[r2SCAN meta-GGA] Na14Cd2O9 (sodium cadmium oxide) (P-3, No. 147): Fröhlich polaron constant α of conduction electrons = 1.80, binding energy of the electron polaron = 93 meV, polaron mass for electrons = 0.49 m₀, αh = 10.3, average longitudinal optical (LO) phonon energy = 50 meV
[r2SCAN meta-GGA] LaAg4In (F-43m): bulk elastic modulus = 83 GPa